La2CoTiO6 (space group Fm-3m) / rev-vdW-DF2+U (remark: another spin order may be lower) / net moment per formula unit: 1.0 μB
AlFeMn6O2 (space group No. 225) / PBEsol (remark: another spin order may be lower) / magnetic moment: 18.56 μB/formula unit
F12Pb2Sr3Tl2 (space group No. 12) / PBEsol / magnetic moment per formula unit: 0.00 μB
NdAgCl4 (space group P3) / r²SCAN+rVV10 (remark: 4f moments left out) / total magnetic moment per formula unit: 0.00 μB
LaLuMg2 (space group Fm-3m) / r2SCAN / total magnetic moment per formula unit: 0.00 μB
TlPb2SbO4 (space group Pmm2) / r²SCAN+rVV10 / total spin moment: 0.00 μB per formula unit
AlRuTiV (space group No. 216) / r2SCAN / magnetic moment: 2.6 μB per formula unit
Ti2CuZn (space group P4/mmm) / r2SCAN / net moment: 1.86 μB/formula unit
F3RbSn2 (space group No. 164) / r²SCAN+rVV10 / net magnetic moment: 0.00 μB per formula unit
Mn2O8V3 (space group No. 212) / r²SCAN+U (remark: the magnetic order is undecided) / net magnetic moment per formula unit: 13.0 μB
AlFe14Ti (space group No. 65) / r2SCAN / total magnetic moment: 33.85 μB/formula unit
Cu2O3Zr (space group No. 8) / r2SCAN / total magnetic moment: 0.00 μB per formula unit